Calculated properties

crystal  space group  theory  result
Ca3LaTi4O12  Pm  HSE06  size of the largest magnetic moment inside any titanium atomic sphere 0.19 Bohr magnetons
K4(O2)Br3  C2/c, no. 15  HSE06  size of the largest magnetic moment inside any oxygen atomic sphere 0.31 Bohr magnetons
Na4ReO5  P-1, no. 2  HSE06  size of the largest magnetic moment inside any rhenium atomic sphere 0.42 Bohr magnetons; size of the largest magnetic moment inside any oxygen atomic sphere 0.10 Bohr magnetons
CrAm2O4  I4/mmm, no. 139  HSE06  size of the largest magnetic moment inside any americium atomic sphere 5.72 Bohr magnetons; size of the largest magnetic moment inside any chromium atomic sphere 2.35 Bohr magnetons
CuSe6Br2  P-1, no. 2  HSE06  size of the largest magnetic moment inside any copper atomic sphere 0.47 Bohr magnetons
MnInCl2F  P4/mmm, no. 123  HSE06  size of the largest magnetic moment inside any manganese atomic sphere 4.11 Bohr magnetons
Ag3Br2Cl4  C2/m, no. 12  HSE06  size of the largest magnetic moment inside any silver atomic sphere 0.37 Bohr magnetons; size of the largest magnetic moment inside any chlorine atomic sphere 0.12 Bohr magnetons
La4Co3O9  Pnma  HSE06  size of the largest magnetic moment inside any cobalt atomic sphere 2.52 Bohr magnetons
HgNi2F6  P-31m  HSE06  size of the largest magnetic moment inside any nickel atomic sphere 1.76 Bohr magnetons
Rb3K2UO6  C2/m, no. 12  HSE06  size of the largest magnetic moment inside any oxygen atomic sphere 0.17 Bohr magnetons
AgZrBr6  C2/m, no. 12  HSE06  size of the largest magnetic moment inside any silver atomic sphere 0.30 Bohr magnetons; size of the largest magnetic moment inside any bromine atomic sphere 0.13 Bohr magnetons
C6H14CuN2O6  P21  HSE06  size of the largest magnetic moment inside any copper atomic sphere 0.72 Bohr magnetons
Ba3Fe2ScO8  P2/c, no. 13  HSE06  size of the largest magnetic moment inside any iron atomic sphere 3.50 Bohr magnetons; size of the largest magnetic moment inside any oxygen atomic sphere 0.17 Bohr magnetons
FeCrIrO6  P-31c  HSE06  size of the largest magnetic moment inside any iron atomic sphere 4.06 Bohr magnetons; size of the largest magnetic moment inside any chromium atomic sphere 2.33 Bohr magnetons; size of the largest magnetic moment inside any iridium atomic sphere 1.06 Bohr magnetons; size of the largest magnetic moment inside any oxygen atomic sphere 0.10 Bohr magnetons
Sc6NbO12  R-3  HSE06  size of the largest magnetic moment inside any oxygen atomic sphere 0.11 Bohr magnetons
Ac3Al2CrO9  P-3m1  HSE06  size of the largest magnetic moment inside any chromium atomic sphere 2.42 Bohr magnetons
Mn2O3F  Amm2, no. 38  HSE06  size of the largest magnetic moment inside any manganese atomic sphere 3.25 Bohr magnetons
AlWO4  P2_1/c, no. 14  HSE06  size of the largest magnetic moment inside any tungsten atomic sphere 0.46 Bohr magnetons
Fr2CeAgBr6  Fm-3m, no. 225  HSE06  size of the largest magnetic moment inside any cerium atomic sphere 0.99 Bohr magnetons
YCoB2  Pnma, no. 62  HSE06  size of the largest magnetic moment inside any cobalt atomic sphere 1.43 Bohr magnetons
KV6O11  P2_1, no. 4  HSE06  size of the largest magnetic moment inside any vanadium atomic sphere 1.49 Bohr magnetons
Ba2YWO6  C2/m, no. 12  HSE06  size of the largest magnetic moment inside any tungsten atomic sphere 0.40 Bohr magnetons
Cu2CoTi3(PO4)6  P1, no. 1  HSE06  size of the largest magnetic moment inside any cobalt atomic sphere 2.60 Bohr magnetons; size of the largest magnetic moment inside any copper atomic sphere 0.82 Bohr magnetons
KAg2MoCl8  P-1, no. 2  HSE06  size of the largest magnetic moment inside any molybdenum atomic sphere 1.35 Bohr magnetons; size of the largest magnetic moment inside any chlorine atomic sphere 0.25 Bohr magnetons; size of the largest magnetic moment inside any silver atomic sphere 0.15 Bohr magnetons